Simulation summary

| Crystal | Space group | Case | Method | Result |
|---|---|---|---|---|
| CoGa6Ru5 | Immm, orthorhombic | - | r2SCAN | electric field gradient (EFG) Vzz at cobalt nuclei 0.98 ×10²¹ V/m²; (Vxx − Vyy)/Vzz at the Co site 0.69; Co quadrupolar coupling constant CQ (absolute value) 9.91 MHz; highest Co NQR frequency 2.02 MHz |
| Cd2OS | P3m1, trigonal | N(O) center, 25% N doping | HSE06 | calculated maximum bandgap in the neighbourhood of the Fermi energy 0.709 eV; calculated energy gap between occupied and unoccupied states 0.000 eV |
| BiCmV2O8 | I-4m2, tetragonal | - | r2SCAN shifted to the HSE06 gap | direct absorption edge (α = 1 μm⁻¹) 4.65 eV; calculated absorption onset energy minus bandgap 0.49 eV; direct absorption edge (α = 10 μm⁻¹) 4.73 eV; α_direct at λ = 589 nm 0.00 per μm; ideal solar cell efficiency η (thickness L = 0.5 μm, direct absorption) 0.0 % |
| AsCaMn2N | Cmcm, orthorhombic | - | r2SCAN | mean Ca Bader volume 12.9 Å³; mean Mn Bader volume 12.8 Å³; mean As Bader volume 25.0 Å³; mean N Bader volume 16.2 Å³ |
| NiRu2W3 | P4/mmm, tetragonal | - | LDA | V/N 13.7 Å3/atom |
| CuPdF4 | P21/c | - | r2SCAN | conduction-band effective mass 3.10 m₀ |
| BTa4Te4 | Pbam, orthorhombic | - | r2SCAN+rVV10 | Ta 5d orbital occupancy per atom 4.0; Ta 5d-band center vs. EF (occupied states) -2.58 eV; B 2p orbital occupancy per atom 2.5; B 2p-band center vs. EF (occupied states) -4.03 eV; Te 5s orbital occupancy per atom 1.8; Te 5s-band center vs. EF (occupied states) -11.21 eV |
| Ta2Si on Si(001) | - | - | r2SCAN with HSE06 band edges | electron Schottky barrier 0.319 eV; hole Schottky barrier 0.800 eV |
| LiS2Si | P2/m, monoclinic | - | r2SCAN | shortest Si–S distance 2.07 Å; shortest Li–S distance 2.57 Å |
| M'-type O4TaY | - | sheared by +3% between the [010] and [100] axes | PET-MAD-S 1.6 (machine-learned potential) | wavenumber of the lowest-lying optical phonon at the Brillouin zone centre (negative if imaginary) 117.4 cm-1 |
| O8P2ScSr | C2/m, monoclinic | - | r2SCAN | single-crystal elastic constant C46 1.1 GPa |
| BaCrF4 | I4/mcm | (001) surface, ending in half a plane of Cr over 2 F | r2SCAN+U | isotropic surface stress f (tensile positive) -1.4 N/m |
| CdPtAu6 | I4/mmm | - | PBEsol | mean density of states in a window of roughly ±0.2 eV centred on EF 0.318 states/eV per atom |
| F7K3Si | P4/mbm, tetragonal | - | r2SCAN | conduction-band effective mass 0.56 m₀ |
| Ge4Ir3La2Zr | P-4m2, tetragonal | - | r2SCAN | electric field gradient (EFG) Vzz at lanthanum nuclei 5.28 ×10²¹ V/m²; (Vxx − Vyy)/Vzz at the La site 0.32; La quadrupolar coupling constant CQ (absolute value) 26.3 MHz; highest La NQR frequency 5.57 MHz; electric field gradient (EFG) Vzz at zirconium nuclei 4.85 ×10²¹ V/m²; (Vxx − Vyy)/Vzz at the Zr site 0.00 |
| Sr2Au6GaSi | R-3m | - | r2SCAN | E_f -0.53 eV atom⁻¹ |